Simulation summary

* kesterite Cu₂ZnGeS₄ (space group I4̄, No. 82), +3% (100) biaxial strain, out-of-plane dimension fixed: DFT (r2SCAN) lowest zone-center optical phonon frequency (negative if imaginary) 79.58 cm-1
* orthorhombic MgB₂O₄ (space group Cccm, No. 66): hybrid DFT (HSE06) lowest zone-center optical phonon frequency (negative if imaginary) 63.40 cm-1
* LuZn2SbSO5 (space group P1): DFT (PBEsol) lowest zone-center optical phonon frequency (negative if imaginary) 87.82 cm-1
* monoclinic GaTe (space group C2/m): rVV10 lowest zone-center optical phonon frequency (negative if imaginary) 38.68 cm-1
* kotulskite (PdTe) (space group P6₃/mmc, No. 194), uniaxial [0001] strain of -2.25%: DFT (r2SCAN) lowest zone-center optical phonon frequency (negative if imaginary) 65.55 cm-1
* rhombohedral Y₂GeS (space group R3̄m, No. 166): DFT (LDA) lowest zone-center optical phonon frequency (negative if imaginary) 141.3 cm-1
* tetragonal KLi₂F₃ (space group I4/mmm, No. 139), fixed RbLi₂F₃ cell: DFT (PBEsol) lowest zone-center optical phonon frequency (negative if imaginary) 74.23 cm-1, relative permittivity εr (electronic contribution, averaged over directions) 2.044, isotropically averaged refractive index n(λ → ∞) 1.430, ne − no -0.001
* trigonal ordered Cd₀.₅Mg₀.₅S₀.₂₅Se₀.₇₅ (space group P3m1, No. 156): hybrid DFT (HSE06) lowest zone-center optical phonon frequency (negative if imaginary) 33.47 cm-1
* trigonal ordered ZnSe₀.₁₂₅Te₀.₈₇₅ (space group P3m1, No. 156), -3% (101̄0) biaxial strain, out-of-plane dimension fixed: DFT (PBEsol) lowest zone-center optical phonon frequency (negative if imaginary) 19.04 cm-1
* triclinic AgSnF₆ (space group P1̄, No. 2): DFT (PBEsol) lowest zone-center optical phonon frequency (negative if imaginary) 67.44 cm-1
* Cs3RbTe2 (space group P-4m2), +1.5% biaxial strain in the (001) plane: DFT (PBEsol) lowest zone-center optical phonon frequency (negative if imaginary) 37.31 cm-1, relative permittivity εr (electronic contribution, averaged over directions) 3.606, isotropically averaged refractive index n(λ → ∞) 1.899, ne − no -0.008
* orthorhombic Mg₄NiRhPt₂Sb₄ (space group I222, No. 23): PET-OMat-S (machine-learned potential) lowest zone-center optical phonon frequency (negative if imaginary) 40.14 cm-1
* WAl2Cu (space group P4/mmm): DFT (PBEsol) lowest zone-center optical phonon frequency (negative if imaginary) 93.03 cm-1
* HgMg3Te4 (space group Amm2), -1% uniaxial strain along [001]: DFT (r2SCAN) lowest zone-center optical phonon frequency (negative if imaginary) 24.53 cm-1, relative permittivity εr (electronic contribution, averaged over directions) 6.378, isotropically averaged refractive index n(λ → ∞) 2.525
* hexagonal YZrZn₆ (space group P6̄m2, No. 187): MACE-MPA-0 (machine-learned potential) lowest zone-center optical phonon frequency (negative if imaginary) 50.89 cm-1
* monoclinic ordered Sn₀.₆₂₅Si₀.₃₇₅ (space group Cm, No. 8): DFT (r2SCAN) lowest zone-center optical phonon frequency (negative if imaginary) 42.71 cm-1
* monoclinic ordered CuGaSe₀.₅Te₁.₅ (space group C2, No. 5): PET-OMat-S (machine-learned potential) lowest zone-center optical phonon frequency (negative if imaginary) 51.88 cm-1
* ScZrRhCu (space group F-43m): PET-OMAD-S (machine-learned potential) lowest zone-center optical phonon frequency (negative if imaginary) 74.89 cm-1
* tetragonal Ta₂W (space group P4/nmm, No. 129): DFT (PBEsol) lowest zone-center optical phonon frequency (negative if imaginary) 74.90 cm-1
* orthorhombic ordered CdSe₀.₆Te₀.₄ (space group Imm2, No. 44): hybrid DFT (HSE06) lowest zone-center optical phonon frequency (negative if imaginary) 32.70 cm-1
* triclinic AlSeCl₇ (space group P1, No. 1), P = 4 GPa: rVV10 lowest zone-center optical phonon frequency (negative if imaginary) 63.13 cm-1
* tetragonal Ni₇Al (space group I4/mmm, No. 139), (100) in-plane biaxial strain of +0.75%: DFT (r2SCAN) lowest zone-center optical phonon frequency (negative if imaginary) 147.9 cm-1
* monoclinic RbNaZnS₂ (space group C2/c, No. 15), +3.6% shear deformation between [010] and [100]: DFT (r2SCAN) lowest zone-center optical phonon frequency (negative if imaginary) 39.61 cm-1, relative permittivity εr (electronic contribution, averaged over directions) 3.717, isotropically averaged refractive index n(λ → ∞) 1.928
* perovskite KZnF3 (space group Pm-3m): DFT (PBEsol) lowest zone-center optical phonon frequency (negative if imaginary) 120.2 cm-1, relative permittivity εr (electronic contribution, averaged over directions) 2.404, isotropically averaged refractive index n(λ → ∞) 1.550, ne − no 0.000 [experiment: electronic permittivity = 2.34 (cubic perovskite), refractive index = 1.53 (at 589 nm)]
* tetragonal Rh₂ZnIn (space group P4/mmm, No. 123), (110) in-plane biaxial strain of +2%: hybrid DFT (HSE06) lowest zone-center optical phonon frequency (negative if imaginary) 115.8 cm-1
* hexagonal Ti₄MgC₂P (space group P6̄m2, No. 187): hybrid DFT (HSE06) lowest zone-center optical phonon frequency (negative if imaginary) 109.3 cm-1
* ZnSnSb2 (space group I-42d): PET-MAD-S 1.6+D3(BJ) (machine-learned potential) lowest zone-center optical phonon frequency (negative if imaginary) 55.72 cm-1
* orthorhombic ordered YSc₀.₅In₀.₅N₂ (space group Cmmm, No. 65), uniaxial [010] strain of -3%: SevenNet-l3i5 (machine-learned potential) lowest zone-center optical phonon frequency (negative if imaginary) 92.17 cm-1
* In3AsO4 (space group P63): DFT (r2SCAN) lowest zone-center optical phonon frequency (negative if imaginary) 40.08 cm-1, relative permittivity εr (electronic contribution, averaged over directions) 6.311, isotropically averaged refractive index n(λ → ∞) 2.512
* trigonal LaPtAsO₆ (space group P312, No. 149): MACE-MPA-0 (machine-learned potential) lowest zone-center optical phonon frequency (negative if imaginary) 102.3 cm-1
* NbAu5 (space group Cmmm): DFT (r2SCAN) lowest zone-center optical phonon frequency (negative if imaginary) 53.40 cm-1
* rhombohedral Ga₂S₃ (space group R3̄, No. 148): DFT (r2SCAN) lowest zone-center optical phonon frequency (negative if imaginary) 75.88 cm-1